PbSn₃Se₄ (space group P2₁/m)
functional: r2SCAN's bands fitted to HSE06's (with spin-orbit coupling)
Eg used (HSE06+SOC): 0.97 eV